Calculated properties

## CuInPuS<sub>3</sub> in Cmcm
r2SCAN meta-GGA results
unit cell volume (Z = 4): 562.6 Å³

## NSiTi in I4<sub>1</sub>md
r2SCAN meta-GGA results
remark: doubtful
cell volume (Z = 4): 136.3 Å³
volume per atom: 11.36 Å³

## Cd<sub>5</sub>STe<sub>5</sub>Zn in P3m1
r²SCAN+SOC results
unit cell volume (12 atoms): 388.7 Å³

## Al<sub>2</sub>InN<sub>4</sub>Sc in R-3m
DFT (PBE) results
cell volume V (hexagonal axes): 248.6 Å³
number of formula units Z: 3
volume per atom: 10.36 Å³

## MgTe in F-43m
rSCAN results
unit-cell volume (Z = 4): 269.9 Å³
volume per atom: 33.74 Å³

## AsFO<sub>2</sub> in Cc
r²SCAN+rVV10 results
cell volume (16 atoms): 167.4 Å³

## P<sub>2</sub>SrZn<sub>2</sub> in P-3m1
DFT (PBE) results
unit cell volume: 104.4 Å³
number of formula units Z: 1

## Cd<sub>3</sub>I<sub>3</sub>P in Pmm2
r²SCAN+rVV10 results
unit cell volume (7 atoms): 246.4 Å³

## As<sub>2</sub>CuP<sub>2</sub>Pd<sub>5</sub> in Fmm2
DFT (PBEsol) results
unit cell volume: 696.3 Å³
number of formula units Z: 4
volume per atom: 17.41 Å³

## B<sub>2</sub>Nb in R-3m
r2SCAN meta-GGA results
unit-cell volume (hexagonal axes, Z = 6): 177.8 Å³

## Pb<sub>2</sub>SeTe in P-4m2
PBE+D3(BJ) results
cell volume V: 174.1 Å³
number of formula units Z: 1
volume per atom: 43.53 Å³

## Cr(OH)Cl<sub>2</sub>·H<sub>2</sub>O in I4<sub>1</sub>
r²SCAN+U results
cell volume (64 atoms): 999.7 Å³
volume per atom: 15.62 Å³

## CrSnO2 in P63/mmc
PET-OMat-S (machine-learned potential) results
unit-cell volume: 111.5 Å³
number of atoms in the cell: 8
volume per atom: 13.94 Å³

## Sc2ZrRu in Fm-3m
r2SCAN meta-GGA results
volume of the conventional unit cell (16 atoms): 309.6 Å³

## TiMo2Ru3 in P4/mmm
PET-OMAD-S (machine-learned potential) results
unit cell volume: 85.56 Å³
number of formula units Z: 1

## AgCa<sub>2</sub>Pd<sub>2</sub> in Immm
DFT-LDA results
cell volume (Z = 2): 204.1 Å³

## As<sub>2</sub>Ga<sub>3</sub>Sb in P3m1
DFT (PBE) results
conventional cell volume (6 atoms): 155.8 Å³

## V6Mo3MnCr2 in Cmmm
PET-OMat-S (machine-learned potential) results
cell volume V (Z = 2): 320.7 Å³

## Hf2TiSe6 in P-3m1
optB88-vdW results
volume of the conventional unit cell: 221.7 Å³
number of formula units Z: 1

## AgLiO in F-43m
MS-PBEl results
cell volume: 156.8 Å³
number of formula units Z: 4

## As<sub>2</sub>Te<sub>3</sub> in P6<sub>3</sub>cm
r²SCAN+rVV10 results
conventional cell volume: 319.1 Å³
number of formula units Z: 2
volume per atom: 31.91 Å³

## O<sub>6</sub>PbSnTi<sub>2</sub> in R3m
MACE-MPA-0+D3(BJ) (machine-learned potential) results
cell volume (hexagonal axes): 381.6 Å³
number of formula units Z: 3

## ScFeB4 in Pbam
r2SCAN meta-GGA results
unit cell volume (Z = 4): 205.4 Å³

## AlO<sub>3</sub>Sc in Pm-3m
HSE06 hybrid DFT results
cell volume V (Z = 1): 46.75 Å³
volume per atom: 9.350 Å³